Calculated properties

Calculations on Al2 C2 Hf3 Ta1 in P3m1, trigonal with LDA yield a volume of the conventional unit cell of 122.2 Å³ and a number of formula units Z of 1.
With HSE06, we obtain for stannite Cu₂CdGeS₄ a cell volume V of 321.5 Å³ and a number of formula units Z of 2.
Calculations on Hf1 S7 Se1 Sn3 in Pm, monoclinic with optB88-vdW yield a cell volume (12 atoms) of 286.5 Å³.
Calculations on Ag1 Hg2 In1 Se4 in P1, triclinic with PBEsol yield a volume of the unit cell of 450.7 Å³ and a number of atoms in the cell of 16.
With PBE, we obtain for CrB-type CaSi a cell volume V (8 atoms) of 190.0 Å³ and a volume per atom of 23.74 Å³.
With HSE06+D3, we obtain for TlInSe2 in I4/mcm a volume of the unit cell of 425.0 Å³ and a number of formula units Z of 4.
With PBEsol, we obtain for B1 In1 Li2 S4 in Aem2, orthorhombic a unit cell volume (Z = 4) of 596.0 Å³ and a volume per atom of 18.63 Å³.
With r2SCAN, we obtain for CoAl3 in P63/mmc a cell volume (8 atoms) of 110.0 Å³.